{"formula": "beta-Ga2O3", "sg": "C2/m", "measured": "thermal conductivity 21 W/(m K) (β)", "xc": "Boltzmann equation in the hybrid HSE06", "HSE06 BTE fraction of phonon thermal conductivity arising from intermode tunneling at 300 K [%]": 2.00, "κL anisotropy (max/min) at 300 K from the HSE06 phonon BTE": 1.65, "HSE06 lattice thermal conductivity along the least conductive direction at 300 K [W/m-K]": 12.6, "average phonon linewidth-to-frequency ratio at 300 K from the Boltzmann transport equation with HSE06 [%]": 1.40, "orientationally averaged κph at T = 300 K from the BTE with HSE06 force constants [W/m-K]": 16.35}
{"formula": "double perovskite LiLa₂SbO₆", "xc": "Boltzmann equation in the hybrid HSE06", "HSE06 BTE fraction of phonon thermal conductivity arising from intermode tunneling at 300 K [%]": 17.74, "κL anisotropy (max/min) at 300 K from the HSE06 phonon BTE": 1.45, "HSE06 lattice thermal conductivity along the least conductive direction at 300 K [W/m-K]": 1.78, "average phonon linewidth-to-frequency ratio at 300 K from the Boltzmann transport equation with HSE06 [%]": 4.51, "orientationally averaged κph at T = 300 K from the BTE with HSE06 force constants [W/m-K]": 2.22}
{"formula": "rhombohedral Ge1 Sc2 Se1", "sg": "R-3m", "xc": "Boltzmann equation in the hybrid HSE06", "HSE06 BTE fraction of phonon thermal conductivity arising from intermode tunneling at 300 K [%]": 1.06, "average phonon linewidth-to-frequency ratio at 300 K from the Boltzmann transport equation with HSE06 [%]": 0.72}
{"formula": "trigonal Lu2 O2 S1", "sg": "P-3m1", "xc": "Boltzmann equation in the hybrid HSE06", "HSE06 BTE fraction of phonon thermal conductivity arising from intermode tunneling at 300 K [%]": 1.00, "κL anisotropy (max/min) at 300 K from the HSE06 phonon BTE": 1.59, "κL along the lowest-κ direction at 300 K (HSE06, BTE) [W/m-K]": 9.87, "average phonon linewidth-to-frequency ratio at 300 K from the Boltzmann transport equation with HSE06 [%]": 1.20, "directionally averaged HSE06 κL at 300 K [W/m-K]": 13.7}
{"formula": "orthorhombic Li1 Ni1 O4 V1", "sg": "Imma", "xc": "Boltzmann equation in the hybrid HSE06", "HSE06 BTE fraction of phonon thermal conductivity arising from intermode tunneling at 300 K [%]": 7.60, "average phonon linewidth-to-frequency ratio at 300 K from the Boltzmann transport equation with HSE06 [%]": 3.33}
{"formula": "MoTe2O7", "sg": "P21/c", "xc": "Boltzmann equation in the hybrid HSE06", "HSE06 BTE fraction of phonon thermal conductivity arising from intermode tunneling at 300 K [%]": 26.73, "κL anisotropy (max/min) at 300 K from the HSE06 phonon BTE": 1.35, "HSE06 lattice thermal conductivity along the least conductive direction at 300 K [W/m-K]": 1.19, "average phonon linewidth-to-frequency ratio at 300 K from the Boltzmann transport equation with HSE06 [%]": 3.58, "orientationally averaged κph at T = 300 K from the BTE with HSE06 force constants [W/m-K]": 1.34}
{"formula": "hexagonal Ba3 Ga1 N3", "sg": "P6₃/m", "xc": "Boltzmann equation in the hybrid HSE06", "HSE06 BTE fraction of phonon thermal conductivity arising from intermode tunneling at 300 K [%]": 10.87, "κL anisotropy (max/min) at 300 K from the HSE06 phonon BTE": 1.84, "κL along the lowest-κ direction at 300 K (HSE06, BTE) [W/m-K]": 1.73, "average phonon linewidth-to-frequency ratio at 300 K from the Boltzmann transport equation with HSE06 [%]": 3.39, "directionally averaged HSE06 κL at 300 K [W/m-K]": 2.22}
{"formula": "orthorhombic CaTiO3", "sg": "Pnma", "measured": "thermal conductivity 4.7 W/(m K) (ceramic, 298 K, 2.2% porosity)", "xc": "Boltzmann equation in the hybrid HSE06", "HSE06 BTE fraction of phonon thermal conductivity arising from intermode tunneling at 300 K [%]": 46.73, "κL anisotropy (max/min) at 300 K from the HSE06 phonon BTE": 1.10, "κL along the lowest-κ direction at 300 K (HSE06, BTE) [W/m-K]": 2.91, "mean relative phonon linewidth at 300 K (HSE06) [%]": 7.4, "orientationally averaged κph at T = 300 K from the BTE with HSE06 force constants [W/m-K]": 3.01}